First-principles data

We ran r²SCAN on Ba2CaAu (P4/mmm) and found that its phonon contribution to the basal-plane electrical resistivity at 300 K is 32.46 uOhm cm, its c-axis ρ_e-ph at 300 K is 41.20 uOhm cm, its electron-phonon coupling constant λ is 0.312 and its electron MFP at 300 K is 7.008 nm.
When LaHfP2 (R-3m) is calculated with r²SCAN, the phonon contribution to the basal-plane electrical resistivity at 300 K is 18.53 uOhm cm, the c-axis ρ_e-ph at 300 K is 19.72 uOhm cm, the electron-phonon coupling constant λ is 0.321 and the electron MFP at 300 K is 8.765 nm.
We ran PBEsol on Ga3Sb2 (P-3m1) and found that its phonon contribution to the basal-plane electrical resistivity at 300 K is 30.05 uOhm cm, its c-axis ρ_e-ph at 300 K is 29.46 uOhm cm, its electron-phonon coupling constant λ is 0.696 and its electron MFP at 300 K is 6.175 nm.
When rhombohedral Ni3Se2 (R32) is calculated with PBEsol, the phonon contribution to the basal-plane electrical resistivity at 300 K is 14.28 uOhm cm, the c-axis ρ_e-ph at 300 K is 15.69 uOhm cm, the electron-phonon coupling constant λ is 0.136 and the electron MFP at 300 K is 13.39 nm.
We ran r²SCAN on AlRu2YSi (I4mm) (remark: doubtful) and found that its phonon contribution to the basal-plane electrical resistivity at 300 K is 26.56 uOhm cm, its c-axis ρ_e-ph at 300 K is 94.06 uOhm cm, its electron-phonon coupling constant λ is 0.144 and its electron MFP at 300 K is 12.92 nm.
We ran PBEsol on TiCoAl (I4mm) (-0.5% uniaxial strain along [001]) and found that its phonon contribution to the basal-plane electrical resistivity at 300 K is 44.55 uOhm cm, its c-axis ρ_e-ph at 300 K is 33.03 uOhm cm, its electron-phonon coupling constant λ is 0.479 and its electron MFP at 300 K is 3.705 nm.
When AlTaZrC (P63mc) is calculated with r²SCAN, the phonon contribution to the basal-plane electrical resistivity at 300 K is 17.32 uOhm cm, the c-axis ρ_e-ph at 300 K is 21.43 uOhm cm, the electron-phonon coupling constant λ is 0.276 and the electron MFP at 300 K is 10.34 nm.
We ran r²SCAN on AlInAg2Cu2Zr2 (P-4m2) and found that its phonon contribution to the basal-plane electrical resistivity at 300 K is 23.70 uOhm cm, its c-axis ρ_e-ph at 300 K is 22.55 uOhm cm, its electron-phonon coupling constant λ is 0.420 and its electron MFP at 300 K is 6.213 nm.
We ran r²SCAN on ZnAgPt2 (P4/mmm) and found that its phonon contribution to the basal-plane electrical resistivity at 300 K is 3.296 uOhm cm, its c-axis ρ_e-ph at 300 K is 3.878 uOhm cm, its electron-phonon coupling constant λ is 0.181 and its electron MFP at 300 K is 29.51 nm.
We ran PBEsol on InPd2Au3 (P-6m2) (in the unit cell of Au3Ag2In) and found that its phonon contribution to the basal-plane electrical resistivity at 300 K is 7.689 uOhm cm, its c-axis ρ_e-ph at 300 K is 10.23 uOhm cm, its electron-phonon coupling constant λ is 0.289 and its electron MFP at 300 K is 14.51 nm.
We ran PBEsol on ZrScP (P4/nmm) (in the unit cell of ScTiP) and found that its phonon contribution to the basal-plane electrical resistivity at 300 K is 30.89 uOhm cm, its c-axis ρ_e-ph at 300 K is 46.59 uOhm cm, its electron-phonon coupling constant λ is 0.419 and its electron MFP at 300 K is 4.408 nm.
When CuRuTi4 (P4/mmm) is calculated with r²SCAN, the phonon contribution to the basal-plane electrical resistivity at 300 K is 17.91 uOhm cm, the c-axis ρ_e-ph at 300 K is 51.11 uOhm cm, the electron-phonon coupling constant λ is 0.303 and the electron MFP at 300 K is 6.354 nm.